DFT results

NaTlB2S6 [P1] was studied in r²SCAN+rVV10, where its Debye sound velocity equals 2.03 km s⁻¹, its fastest elastic wave speed in any crystal direction equals 5.58 km s⁻¹, its min. single-crystal sound speed (all directions) equals 1.26 km s⁻¹, its Z_ac (polycrystalline) equals 12.7 MRayl and its Cahill–Watson–Pohl κ_L,min at T = 300 K equals 0.53 W m-1 K-1.

RbAuO2 [Cmcm] was studied in DFT-r2SCAN, where its Debye sound velocity equals 1.44 km s⁻¹, its fastest elastic wave speed in any crystal direction equals 5.40 km s⁻¹, its min. single-crystal sound speed (all directions) equals 1.02 km s⁻¹, its Z_ac (polycrystalline) equals 17.6 MRayl and its Cahill–Watson–Pohl κ_L,min at T = 300 K equals 0.42 W m-1 K-1.

NiNbS2 [P6_3mc] was studied in DFT-PBEsol (remark: metallic, and in good metals electrons carry most of the heat), where its Debye sound velocity equals 4.00 km s⁻¹, its fastest elastic wave speed in any crystal direction equals 8.22 km s⁻¹, its min. single-crystal sound speed (all directions) equals 3.38 km s⁻¹, its Z_ac (polycrystalline) equals 38.9 MRayl and its Cahill–Watson–Pohl κ_L,min at T = 300 K equals 1.06 W m-1 K-1.

Ag2HgSnSe4 [Pc] was studied in r²SCAN+rVV10, where its Debye sound velocity equals 1.47 km s⁻¹, its fastest elastic wave speed in any crystal direction equals 3.43 km s⁻¹, its min. single-crystal sound speed (all directions) equals 1.16 km s⁻¹, its Z_ac (polycrystalline) equals 20.0 MRayl and its Cahill–Watson–Pohl κ_L,min at T = 300 K equals 0.34 W m-1 K-1.

VPt2 [Cmcm] was studied in DFT-PBEsol (remark: metallic, and in good metals electrons carry most of the heat), where its Debye sound velocity equals 2.92 km s⁻¹, its fastest elastic wave speed in any crystal direction equals 5.28 km s⁻¹, its min. single-crystal sound speed (all directions) equals 2.20 km s⁻¹, its Z_ac (polycrystalline) equals 86.9 MRayl and its Cahill–Watson–Pohl κ_L,min at T = 300 K equals 0.88 W m-1 K-1.

Within DFT-r2SCAN, KNa(NO3)2 [R-3] is found to have a Debye sound velocity of 2.09 km s⁻¹, a fastest elastic wave speed in any crystal direction of 5.29 km s⁻¹, a min. single-crystal sound speed (all directions) of 1.18 km s⁻¹, a Z_ac (polycrystalline) of 9.0 MRayl and a Cahill–Watson–Pohl κ_L,min at T = 300 K of 0.72 W m-1 K-1.

Within DFT-r2SCAN, Cs2RbBiF6 [Fm-3m] is found to have a Debye sound velocity of 0.89 km s⁻¹, a fastest elastic wave speed in any crystal direction of 3.76 km s⁻¹, a min. single-crystal sound speed (all directions) of 0.44 km s⁻¹, a Z_ac (polycrystalline) of 13.4 MRayl and a Cahill–Watson–Pohl κ_L,min at T = 300 K of 0.34 W m-1 K-1.

Li8Ca3MgF16 [P4/nmm] was studied in DFT-r2SCAN, where its Debye sound velocity equals 4.28 km s⁻¹, its fastest elastic wave speed in any crystal direction equals 7.72 km s⁻¹, its min. single-crystal sound speed (all directions) equals 3.60 km s⁻¹, its Z_ac (polycrystalline) equals 19.8 MRayl and its Cahill–Watson–Pohl κ_L,min at T = 300 K equals 1.37 W m-1 K-1.

Within DFT-r2SCAN, Ti7Fe16AlSi8 [Fm-3m] (remark: metallic, and in good metals electrons carry most of the heat) is found to have a Debye sound velocity of 5.39 km s⁻¹, a fastest elastic wave speed in any crystal direction of 8.29 km s⁻¹, a min. single-crystal sound speed (all directions) of 4.83 km s⁻¹, a Z_ac (polycrystalline) of 56.7 MRayl and a Cahill–Watson–Pohl κ_L,min at T = 300 K of 1.47 W m-1 K-1.